Task: estimate the r2SCAN meta-GGA result for hexagonal Ti5Ru [No. 194].
Answer: interband imaginary permittivity ε″ at 0.5 eV 84, interband imaginary permittivity ε″ at 0.75 eV 51, interband imaginary permittivity ε″ at 1 eV 59, interband imaginary permittivity ε″ at 1.25 eV 47, interband imaginary permittivity ε″ at 1.5 eV 37 and interband imaginary permittivity ε″ at 2 eV 20

Q: What does r2SCAN meta-GGA give for HoZn [Pm-3m]?
A: The interband imaginary permittivity ε″ at 0.5 eV is 13, the interband imaginary permittivity ε″ at 0.75 eV is 13, the interband imaginary permittivity ε″ at 1 eV is 13, the interband imaginary permittivity ε″ at 1.25 eV is 18, the interband imaginary permittivity ε″ at 1.5 eV is 19 and the interband imaginary permittivity ε″ at 2 eV is 19.

Task: estimate the r2SCAN+rVV10 result for Ba2GaBiSb [Pmmn].
Answer: interband imaginary permittivity ε″ at 0.5 eV 2.7, interband imaginary permittivity ε″ at 0.75 eV 1.5, interband imaginary permittivity ε″ at 1 eV 2.5, interband imaginary permittivity ε″ at 1.25 eV 4.4, interband imaginary permittivity ε″ at 1.5 eV 8.1 and interband imaginary permittivity ε″ at 2 eV 10

Q: What does r2SCAN meta-GGA give for Ti4Co3Rh [R-3m]?
A: The interband imaginary permittivity ε″ at 0.5 eV is 48, the interband imaginary permittivity ε″ at 0.75 eV is 29, the interband imaginary permittivity ε″ at 1 eV is 21, the interband imaginary permittivity ε″ at 1.25 eV is 17, the interband imaginary permittivity ε″ at 1.5 eV is 16 and the interband imaginary permittivity ε″ at 2 eV is 19.

Q: What does r2SCAN meta-GGA give for orthorhombic AgZn2Al [No. 47]?
A: The interband imaginary permittivity ε″ at 3 eV is 14 and the interband imaginary permittivity ε″ at 5 eV is 2.8.

Q: What does r2SCAN meta-GGA give for Ni7Au2 [P-31m]?
A: The interband imaginary permittivity ε″ at 3 eV is 9.1 and the interband imaginary permittivity ε″ at 5 eV is 6.2.

Q: What does r2SCAN meta-GGA give for NbMo7 [P4/mmm]?
A: The interband imaginary permittivity ε″ at 3 eV is 23 and the interband imaginary permittivity ε″ at 5 eV is 20.

Q: What does r2SCAN meta-GGA give for monoclinic SrAu3Sn2 [No. 12]?
A: The interband imaginary permittivity ε″ at 3 eV is 13 and the interband imaginary permittivity ε″ at 5 eV is 4.6.

Q: What does r2SCAN meta-GGA give for Sr2PtZn6 [P-3m1]?
A: The interband imaginary permittivity ε″ at 3 eV is 7.2 and the interband imaginary permittivity ε″ at 5 eV is 3.9.

Q: What does r2SCAN meta-GGA give for BaPdN [P42/mmc]?
A: The interband imaginary permittivity ε″ at 0.5 eV is 18, the interband imaginary permittivity ε″ at 0.75 eV is 12, the interband imaginary permittivity ε″ at 1 eV is 4.8, the interband imaginary permittivity ε″ at 1.25 eV is 2.6, the interband imaginary permittivity ε″ at 1.5 eV is 2.5 and the interband imaginary permittivity ε″ at 2 eV is 3.3.

Q: What does r2SCAN meta-GGA give for Ba4PdPt3 [Pmm2]?
A: The interband imaginary permittivity ε″ at 0.5 eV is 26, the interband imaginary permittivity ε″ at 0.75 eV is 17, the interband imaginary permittivity ε″ at 1 eV is 16, the interband imaginary permittivity ε″ at 1.25 eV is 18, the interband imaginary permittivity ε″ at 1.5 eV is 16 and the interband imaginary permittivity ε″ at 2 eV is 12.

Task: estimate the r2SCAN+U result for cubic Mn2Pt2O7 [No. 227].
Answer: interband imaginary permittivity ε″ at 3 eV 1.2 and interband imaginary permittivity ε″ at 5 eV 8.7